Formula & Symmetry & Theory & Cell volume V [Å³] & Number of formula units Z \\
\hline
SnAsTe3 & P21/m & r2SCAN & 322.4 & 2 \\